{"compound": "orthorhombic MnCoNi2", "space_group": "Pmmm", "method": "MEAM (force field)", "remark": "not the ground state", "unit cell volume (Z = 1) [Å³]": 45.27}
{"compound": "tetragonal In2WN4", "space_group": "I-42d", "method": "r2SCAN+rVV10", "volume of the conventional unit cell (28 atoms) [Å³]": 422.8}